Calculated properties

[HSE06] Ag2CdSiTeSe3 (space group Cm): total magnetic moment per formula unit = 0.00 μB
[PBE] Re2S3Te (space group P3m1): total magnetization per formula unit = 0.43 Bohr magnetons
[r2SCAN+rVV10] CaPb2 (space group C2/m): net moment per formula unit = 0.00 μB
[r2SCAN] TaNb2C2HS (space group P-3m1): magnetic moment per formula unit = 0.00 μB
[r2SCAN+rVV10] perovskite lanthanum tungsten nitride: magnetic moment = 0.00 μB/formula unit
[r2SCAN+rVV10] LaZnAsTe (space group P3m1): net magnetic moment = 0.00 μB per formula unit
[PBEsol] V3Mn6Al2Ga (space group Immm) (remark: doubtful; another spin order may be lower): magnetic moment = 5.90 μB per formula unit
[r2SCAN+rVV10] Rb7LiHf22Te48 (space group P1): net magnetic moment = 0.00 μB per formula unit